monoclinic MnSiO3 (space group P21/c, No. 14)
functional: vdW-DF3-opt2
Mn spin magnetic moment ms: 4.05 μ_B

sursassite (Mn2Al3Si3O11(OH)3)
functional: BLYP
Mn spin magnetic moment ms: 4.20 μ_B